Computed values

formula	symmetry	theory	remark	result
HfSn2PtS8	C2/m, monoclinic	r2SCAN meta-GGA	-	unit cell volume 546.8 Å³; number of atoms in the cell 24
ScZrBi	P4/nmm, tetragonal	HSE06 hybrid DFT	-	unit cell volume 145.4 Å³; number of atoms in the cell 6
FeCo5	Cm, monoclinic	GGA-PBEsol	-	unit cell volume 125.6 Å³; number of atoms in the cell 12
Hf3Zr2Pt2	C2/m, monoclinic	r2SCAN meta-GGA	-	unit cell volume 294.1 Å³; number of atoms in the cell 14
Ru2CoAl3	P4/mmm, tetragonal	r2SCAN meta-GGA	-	unit cell volume (6 atoms) 76.01 Å³
Y8N7	Fm-3m	r2SCAN meta-GGA	-	unit cell volume 945.6 Å³; number of formula units Z 4; volume per atom 15.76 Å³
YSb (yttrium antimonide)	P63/mmc, hexagonal	PET-OMat-S (machine-learned potential)	-	unit cell volume 123.7 Å³; number of atoms in the cell 4
TaNiAs2	Pnma, orthorhombic	r2SCAN meta-GGA	-	unit cell volume 258.4 Å³; number of atoms in the cell 16
Sb2S3	P21/c	rVV10	-	unit cell volume 531.6 Å³; number of formula units Z 4
Ti6WAl5	Cmmm, orthorhombic	EAM (force field)	doubtful: it relaxed to a cell whose proportions differ from the given one's by over 8%	unit cell volume (Z = 2) 421.4 Å³; volume per atom 17.56 Å³
WMo4	C2/m, monoclinic	MACE-MPA-0 (machine-learned potential)	-	unit cell volume 157.4 Å³; number of formula units Z 2
Bi2CF2	P-3m1, trigonal	optB88-vdW	-	unit cell volume 87.79 Å³; number of atoms in the cell 5